Calculated properties

K2S2Te (space group Cmc2_1)
functional: r2SCAN+rVV10
dh: 21.4 pC/N
minimum principal piezoelectric strain coefficient for a field along the polar axis: -1.5 pC/N
max. piezoelectric shear coefficient d_shear: 34.0 pC/N
maximum thickness-shear mode (TSM) coupling k²: 13.1 %